Computed values

When PaNiHgSe3 (space group P-1, no. 2) is calculated with r2SCAN, the T_MF is 451 K, the θ_CW is 204 K, the magnon band width is 548 meV, the max. magnon speed is 53 km s⁻¹ and the magnon velocity (minimum) is 5.9 km s⁻¹.
We ran r2SCAN+U on MnY2F8 (space group C2/m, no. 12) and found that its T_MF is 6.9 K, its θ_CW is -7.1 K, its magnon band width is 0.71 meV and its max. magnon speed is 0.39 km s⁻¹.
When Hf2CrK2S6 (space group C2/m, no. 12) is calculated with r2SCAN, the T_MF is 21 K and the θ_CW is -9.3 K.
We ran r2SCAN on Y2Cu2O5 (space group Pnma) and found that its T_MF is 222 K and its θ_CW is -127 K.